First-principles data

We ran r²SCAN on monoclinic Ho(CH3ON)2(HCO2)3 (C2) (remark: signs depend on the cell's orientation) and found that its piezoelectric constant d14 is -4.3 pC/N, its piezoelectric constant d16 is 0.6 pC/N, its piezoelectric constant d21 is 0.7 pC/N, its piezoelectric constant d22 is -5.9 pC/N, its piezoelectric constant d23 is 0.7 pC/N and its piezoelectric constant d25 is -8.1 pC/N.
We ran HSE06 on Ru substituting for Ge in A15 V3Ge (Pm-3n) (1 in 8) and found that its ΔE_sub is 0.30 eV.
We ran r²SCAN on VO2(R) (sheared by +3% between the [001] and [100] axes) and found that its average DOS within approximately ±0.2 eV of the Fermi level is 0.458 states/eV per atom, its spin polarization P close to the Fermi level is 100 %, its largest local spin magnetic moment μ_spin is 0.955 μB, its strain energy is 3.601 meV atom⁻¹ and its shearing stress is 3.903 GPa.
We ran r2SCAN+U on Ba3CuFe2O9 (C2/m) and found that its electric field gradient (EFG) V_zz at copper nuclei is -16.8 ×10²¹ V/m², its copper electric field gradient (EFG) asymmetry parameter is 0.00, its absolute value of the nuclear quadrupole coupling constant of copper is 89.5 MHz, its Cu NQR frequency ν_NQR (highest line) is 44.7 MHz, its electric field gradient (EFG) V_zz at iron nuclei is -1.69 ×10²¹ V/m² and its iron electric field gradient (EFG) asymmetry parameter is 0.03.
We ran r²SCAN on C14 TmMg2 and found that its 450 nm reflectance is 58 %, its 550 nm reflectance is 47 %, its 633 nm reflectance is 52 % and its 650 nm reflectance is 56 %.
We ran r²SCAN on NaCl-type LaN and found that its shear elastic modulus is 72 GPa and its E-modulus is 183 GPa.
When cubic intermetallic TaNbVW (F-43m) is calculated with HSE06, the average DOS within approximately ±0.2 eV of the Fermi level is 1.032 states/eV per atom and the mean magnitude of the group velocity on the Fermi surface is 6.138 10⁵ m/s.
When D022 VNi3 (sheared by +2.25% between the [100] and [001] axes) is calculated with MEAM (force field), the softest optical mode frequency at q = 0 (negative if unstable) is 129.2 cm^-1.
We ran r2SCAN+rVV10 with HSE06 band edges on P-3m1 Ta2C(10-10) on P21/c Ba2TiO4(010) (remark: this method failed a lab check: a barrier's change between two metals on one substrate) and found that its Φ_Bn is 1.11 eV and its Φ_Bp is 4.66 eV.
We ran r2SCAN+U+rVV10 on orthorhombic VOI2 (Immm) and found that its occupation n_3d per V atom is 3.3, its centre of gravity of the occupied V 3d states with respect to the Fermi energy is -2.93 eV, its occupation n_2p per O atom is 4.8, its centre of gravity of the occupied O 2p states with respect to the Fermi energy is -4.31 eV, its occupation n_5p per I atom is 5.2 and its centre of gravity of the occupied I 5p states with respect to the Fermi energy is -2.59 eV.
When monoclinic potassium thallium indium bromide KTl2InBr4 (P2/m) (biaxially strained by -2.4% in the (100) plane) is calculated with r²SCAN, the strain energy is 2.028 meV atom⁻¹ and the avg. in-plane stress (+ = tension) is -0.372 GPa.
When monoclinic Li2H4TeO6 (C2/c) is calculated with r2SCAN+rVV10 shifted to the HSE06 gap, the RI (long-wavelength limit) is 1.71, the ε_∞ is 2.93, the refractive index n (λ = 589 nm) is 1.73, the Δn (long-wavelength limit) is 0.025, the birefringence at 589 nm is 0.024 and the Abbe number is 55.
We ran r²SCAN on cubic strontium aluminum iridium oxide Sr2AlIrO6 (Fm-3m) and found that its electronic density of states N(E_F) with SO coupling is 0.31 per eV per atom.
When orthorhombic praseodymium silicide PrSi (Pnma) is calculated with r²SCAN, the principal plasma energy ratio ħω_p,mid/ħω_p,max is 0.59, the solar absorptance α_s (flat surface) is 53 %, the T_vis (daylight, 10 nm thick film) is 27 %, the plasmonic figure of merit −ε′/ε″ at 633 nm is 0.00, the spectral reflectance at 633 nm is 44 % and the polarization-dependent reflectance difference (633 nm) is 2 points.
When orthorhombic WP is calculated with HSE06 (remark: doubtful: it includes the strain energy of another functional's geometry), the enthalpy of formation is -0.41 eV atom⁻¹.
When monoclinic intermetallic Ba4SrIr (C2/c) is calculated with r²SCAN, the nearest-neighbour Ba–Ir distance is 2.99 angstrom and the nearest-neighbour Ba–Sr distance is 4.45 angstrom.
We ran MACE-MPA-0 (machine-learned potential) on tetragonal titanium palladium silicide TiPd5Si4 (P4/mmm) and found that its enthalpy of formation is -0.38 eV atom⁻¹.
When black As is calculated with HSE06 + SOC, the intrinsic S_aa(300 K) is 119 μV K⁻¹, the intrinsic S_aa(600 K) is 83 μV K⁻¹, the intrinsic S_aa(900 K) is 38 μV K⁻¹, the Seebeck tensor component S_bb at 300 K without doping is -345 μV K⁻¹, the Seebeck tensor component S_bb at 600 K without doping is -246 μV K⁻¹ and the Seebeck tensor component S_bb at 900 K without doping is -210 μV K⁻¹.
When the WN(10-12)/BaWO4(001) interface is calculated with r2SCAN+rVV10, the shortest interatomic distance across the interface is 1.96 angstrom and the interfacial dipole energy is 0.922 eV.
We ran r²SCAN on a (11-20) slab of rhombohedral Y4SeS2 (R-3m) (thickness t = 5.8 Å) and found that its average DOS within approximately ±0.2 eV of the Fermi level is 0.790 states/eV per atom.
When monoclinic calcium silver scandium telluride CaAgScTe3 (P21/m) is calculated with HSE06, the computed energy band gap is 0.92 eV.
We ran r²SCAN on hexagonal intermetallic Y3Al (P63/mmc) and found that its volume-normalized absorption cross section of a small nanosphere in water (400–700 nm) is 19 μm²/μm³ and its volume-normalized absorption cross section of a small nanosphere in water (700–1350 nm) is 5.6 μm²/μm³.
We ran r²SCAN on rhombohedral intermetallic La4Rh3 (R-3m) and found that its volume-normalized absorption cross section of a small nanosphere in water (400–700 nm) is 14 μm²/μm³ and its volume-normalized absorption cross section of a small nanosphere in water (700–1350 nm) is 5.7 μm²/μm³.
We ran r²SCAN on monoclinic La4GeSbTe2 (P2/m) and found that its enthalpy of formation is -1.63 eV atom⁻¹.
When monoclinic Hf2ON2 (C2/m) is calculated with r2SCAN shifted to the HSE06 gap, the direct absorption edge (α = 1 μm⁻¹) is 3.40 eV, the computed E_onset − E_g is 0.29 eV, the direct absorption edge (α = 10 μm⁻¹) is 4.09 eV, the direct absorption coefficient at 589 nm is 0.00 per μm and the ideal PCE at 0.5 μm absorber thickness (direct transitions only) is 1.5 %.
When cubic lanthanum aluminum fluoride LaAlF6 (Fm-3m) (uniaxial ε_[110] = +2%, ε_⊥ = 0) is calculated with HSE06+BSE (remark: doubtful), the binding energy E_bind of the lowest momentum-direct exciton is 2.858 eV, the spectral position of the lowest-energy bright exciton is 6.481 eV and the BSE refractive index at 589 nm is 1.412.
We ran r2SCAN+rVV10 on PbYbBr4 (P2/m) and found that its hole effective density of states (Nv) at 300 K is 6.6e+21 per cm³ and its energy separation between the two highest valence bands is 0.00 eV.
We ran r2SCAN+rVV10 on monoclinic Rb2Ba3Cu2Sb2S10 (C2/m) and found that its electric field gradient (EFG) V_zz at rubidium nuclei is -2.63 ×10²¹ V/m², its rubidium electric field gradient (EFG) asymmetry parameter is 0.69, its absolute value of the nuclear quadrupole coupling constant of rubidium is 8.48 MHz, its Rb NQR frequency ν_NQR (highest line) is 4.56 MHz, its electric field gradient (EFG) V_zz at copper nuclei is -2.48 ×10²¹ V/m² and its copper electric field gradient (EFG) asymmetry parameter is 0.83.
When orthorhombic intermetallic Sc11Ir4In9 (Cmmm) is calculated with r²SCAN, the Sc 3d partial density of states at the Fermi level per eV per Sc atom is 0.60, the Ir 5d partial density of states at the Fermi level per eV per Ir atom is 0.24, the In 5s partial density of states at the Fermi level per eV per In atom is 0.018 and the In 5p partial density of states at the Fermi level per eV per In atom is 0.26.
We ran r2SCAN+U on CuCr3(PO4)4 (Pm) (at 300 K) and found that its cubic-to-harmonic force ratio in percent at classical thermal displacements is 14, its percentage contribution of four-phonon processes to the scattering of heat-carrying phonons is 5 and its tunnelling contribution as a percentage of thermal conductivity is 2.
When SrCaPdO3 (C2/m) is calculated with r²SCAN, the volume per atom is 14.1 Å³ per atom.
When trigonal scandium titanium tin nitride ScTi3Sn2N2 (P3m1) is calculated with r²SCAN, the computed energy band gap is 0.00 eV.